Calculated properties

* K₃Ac₃ZrS₈ (R-3m): r²SCAN with spin–orbit coupling spin-splitting energy ΔE (VB) 0.00 meV, α (VB spin splitting) 0.00 eV Å, conduction-band spin splitting 0.00 meV, coefficient α of the linear-in-k spin splitting in the conduction band 0.00 eV Å
* Ra₂NCl (R-3m): r²SCAN with spin–orbit coupling spin-splitting energy ΔE (VB) 0.00 meV, α (VB spin splitting) 0.00 eV Å, conduction-band spin splitting 0.00 meV, coefficient α of the linear-in-k spin splitting in the conduction band 0.00 eV Å
* K₂Cd(SeO₃)₂ (R-3m): r²SCAN with spin–orbit coupling spin-splitting energy ΔE (VB) 0.00 meV, α (VB spin splitting) 0.00 eV Å, conduction-band spin splitting 0.00 meV, coefficient α of the linear-in-k spin splitting in the conduction band 0.00 eV Å
* TlZnInCl₆ (P312): r²SCAN with spin–orbit coupling spin-splitting energy ΔE (VB) 3 meV, conduction-band spin splitting 170 meV
* C14H24N6O12S2Zn (P-1): r²SCAN with spin–orbit coupling spin-splitting energy ΔE (VB) 0.00 meV, α (VB spin splitting) 0.00 eV Å, conduction-band spin splitting 0.00 meV, coefficient α of the linear-in-k spin splitting in the conduction band 0.00 eV Å
* CsRbCa2Bi2 (P4mm): r²SCAN with spin–orbit coupling spin-splitting energy ΔE (VB) 0.00 meV, conduction-band spin splitting 0.00 meV, coefficient α of the linear-in-k spin splitting in the conduction band 0.21 eV Å
* Fr₃Bi₂Cl₉ (P-3m1): r²SCAN with spin–orbit coupling spin-splitting energy ΔE (VB) 0.00 meV, α (VB spin splitting) 0.00 eV Å, conduction-band spin splitting 0.00 meV, coefficient α of the linear-in-k spin splitting in the conduction band 0.00 eV Å
* Fe₂As₃P (Pm): r²SCAN with spin–orbit coupling spin-splitting energy ΔE (VB) 19 meV, conduction-band spin splitting 8 meV
* CsKSnI₄ (I4mm): r²SCAN with spin–orbit coupling spin-splitting energy ΔE (VB) 4 meV, α (VB spin splitting) 0.58 eV Å, conduction-band spin splitting 4 meV, coefficient α of the linear-in-k spin splitting in the conduction band 0.55 eV Å
* Rb₄HCl₃ (Cmmm): r²SCAN with spin–orbit coupling spin-splitting energy ΔE (VB) 0.00 meV, α (VB spin splitting) 0.00 eV Å, conduction-band spin splitting 0.00 meV, coefficient α of the linear-in-k spin splitting in the conduction band 0.00 eV Å
* Na₂BiGaBr₆ (R3): r²SCAN with spin–orbit coupling spin-splitting energy ΔE (VB) 12 meV, α (VB spin splitting) 0.30 eV Å, conduction-band spin splitting 99 meV, coefficient α of the linear-in-k spin splitting in the conduction band 0.75 eV Å
* CsK(H₆TeO₆)(SO₄) (P2₁/c): r²SCAN with spin–orbit coupling spin-splitting energy ΔE (VB) 0.00 meV, α (VB spin splitting) 0.00 eV Å, conduction-band spin splitting 0.00 meV, coefficient α of the linear-in-k spin splitting in the conduction band 0.00 eV Å